* V4Nb [R-3m]: r²SCAN (remark: doubtful) resistivity from phonons at 300 K (in the basal plane) 56.25 μΩ cm, resistivity from phonons at 300 K (along c) 53.79 μΩ cm, electron-phonon coupling constant λ 1.923, electrons' mean free path at 300 K 1.132 nm
* Sc4Pd3Pt [R-3m]: r²SCAN unscreened plasma energy of free electrons 5.80 eV, lowest plasmon 10.84 eV, plasmonic quality −ε1/ε2 at 633 nm 0.98, sunlight absorbed by an opaque piece 37 %, daylight through a 10 nm film 58 %, width of hyperbolic range 0.00 eV
* Ti2Ni2SnSb [R3m]: r²SCAN bulk modulus 138 GPa
* ordered FeAs0.5P1.5 [Pm]: r2SCAN shifted to the HSE06 gap refractive index at long wavelengths 3.90, electronic permittivity 15.2, refractive index at 589 nm 4.58, birefringence at long wavelengths 0.227, birefringence at 589 nm 0.558, onset of direct absorption at 1 per μm 1.86 eV
* hexagonal perovskite Ba5Ta4O15, nitrogen substitutional on oxygen (N_O), 3e site (0.5, 0, 0): r2SCAN with HSE06 band edges zero phonon line (electron capture at charge 0) 2.94 eV, relaxation energy (electron capture at charge 0) 1.20 eV, mean phonon energy (electron capture at charge 0) 52 meV, lower bound on the Huang Rhys factor (electron capture at charge 0) 22.9, emission peak if radiative (electron capture at charge 0) 1.74 eV
* CdAlIO6 [P-31c]: r²SCAN mean Bader basin volume (Cd) 14.4 Å³, mean Bader basin volume (Al) 3.2 Å³, mean Bader basin volume (I) 8.4 Å³, mean Bader basin volume (O) 13.3 Å³
* Pt12Si5 [I4/m]: r²SCAN (remark: has imaginary modes) most imaginary phonon frequency -64 cm-1, highest phonon frequency 421 cm-1
* AgMg4(AsO4)3 [I-42d]: r²SCAN distance to the next valence band 0.00 eV
* rutile NiF2 [P42/mnm]: vdW-DF-cx (remark: in its own antiferromagnetic order) magnetic moment 0.0 μB per atom
* Sn2Pb3Si3 [Amm2], (001) plane strained biaxially by +1.5%, remaining dimensions unchanged: HSE06 calculated band gap 0.0 eV
* Tl3AgMn2Cl9 [P-3m1]: r2SCAN+U+rVV10 calculated band gap 0.0 eV
* LaYO3 (lanthanum yttrium oxide) [P-3m1], (2,2) superlattice: r2SCAN0 calculated band gap 6.5 eV